Calculated properties

With rigid-ion Morse (force field), we obtain for pyrite-type SnO2 (Pa-3) a unit cell volume of 133.3 Å³, a number of formula units Z of 4 and a volume per atom of 11.11 Å³.
Calculations on NiGe (P6/mmm) with optB88-vdW yield a unit cell volume of 88.61 Å³ and a number of formula units Z of 3.
Calculations on Sn6Ge8Si5C (Pm) with DFT (LDA) yield a unit cell volume (Z = 1) of 461.8 Å³.
Calculations on lanthanum nickel dicarbide (LaNiC2) (No. 38) with DFT-r2SCAN yield a unit cell volume (Z = 2) of 111.3 Å³.